CoPdP (space group P4/nmm) by DFT (PBEsol) (remark: without LO-TO splitting) => highest zone-center phonon frequency 456 cm-1
Cs2BiWO4(PO4) (space group Ibca) by r2SCAN shifted to the HSE06 gap => onset of direct absorption at 1 per μm 5.48 eV, calculated onset above band gap 0.23 eV, onset of direct absorption at 10 per μm 5.72 eV, direct absorption at 589 nm 0.00 per μm, efficiency of an ideal solar cell 0.5 μm thick by direct absorption 0.0 %
MgCu2GeSe4 (space group I-42m) by r2SCAN meta-GGA (remark: without LO-TO splitting) => highest zone-center phonon frequency 290 cm-1
Bi2WO6 (BWO) (space group C2/m), -3% biaxial strain in the (100) plane by r2SCAN meta-GGA => lattice constant a 16.71 Å, lattice constant b 3.704 Å, lattice constant c 8.006 Å, density 9.526 g/cm³, mean distance to the nearest neighbour 2.038 Å, shortest distance from Bi to its first shell of neighbours 2.276 Å; vs experiment: unstrained Bi2WO6 (Pca21): density = 9.5 g/cm³